{"compound": "CdGePSb", "space_group": "I212121, no. 24", "method": "r2SCAN+rVV10", "remark": "doubtful: the gap is so narrow that the bands may be inverted", "hole conductivity effective mass (directional harmonic mean) [m_e]": 0.067}
{"compound": "YZr2Rh3", "space_group": "P4/mmm", "method": "WC", "remark": "doubtful", "DOS within ~0.2 eV of E_F [states/eV per atom]": 0.890}
{"compound": "glassy Ga0.17Ge0.33Se0.5", "method": "r2SCAN+rVV10", "remark": "a learned potential made the glass", "mass density (ρ) [g cm⁻³]": 4.897, "E [GPa]": 40.534, "mean coordination number (MCN)": 3.187, "average bond length [Å]": 2.487, "E_form [eV per atom]": -0.290}
{"compound": "delta-uranium(VI) oxide", "system": "p-type transport", "method": "HSE06 + SOC", "maximum PF/τ at 300 K [×10¹⁰ W/(m K² s)]": 7.1, "maximum PF/τ at 600 K [×10¹⁰ W/(m K² s)]": 20, "maximum PF/τ at 900 K [×10¹⁰ W/(m K² s)]": 35}